DFT results

Formula; Space group; Case; Theory; Remark; Migration barrier for interstitial Cu along the easiest path [eV]
nickel orthovanadate; R-3m, #166; ion: Cu, by: interstitial, directions: 1; r²SCAN+U (on a learned potential's structures, which DFT didn't relax again where its forces were small, with any size correction from that potential's own relaxations); -; 3.27
AgSbN2; I-42d, #122; -; r²SCAN (on a learned potential's structures, which DFT didn't relax again where its forces were small, with any size correction from that potential's own relaxations); -; 0.54
Mg3WN4; Pmn2_1, #31; -; r²SCAN (on a learned potential's structures, which DFT didn't relax again where its forces were small, with any size correction from that potential's own relaxations); -; 0.618
NaCaVO4; Cmcm, #63; -; r²SCAN (on a learned potential's structures, which DFT didn't relax again where its forces were small, with any size correction from that potential's own relaxations); here with no correction for the supercell's size; 0.641